crystal  space group  functional  fall of the electrons' velocity between the field of its maximum and twice that field [%]  maximum drift velocity of electrons [10⁷ cm/s]  field at which electrons reach 90% of their maximum velocity [kV/cm]  electron mobility along the field by Monte Carlo [cm²/(V s)]  field at the electrons' peak velocity [kV/cm]  mean energy of electrons at 100 kV/cm [eV]
Ag₂InBS₄  I4̄  ensemble Monte Carlo (on r2SCAN's valleys corrected by HSE06)  27  1.68  42  520  58  0.542